DFT results

r2SCAN run on Ni3Pd5Ag (No. 107) finished: net magnetization = 0.47 Bohr magnetons per atom
r2SCAN run on MoFe4Pt5 (No. 123) finished: net magnetization = 0.00 Bohr magnetons per atom